First-principles data

At the r2SCAN with the gap of HSE06, with independent particles level, Ba2NpO5 in C2/c (gap: HSE06, wavelength: 231, period: 93, width: 28, height: 140) shows a film's refractive index n at 231 nm of 2.58 and a film's extinction coefficient k at 231 nm of 0.32.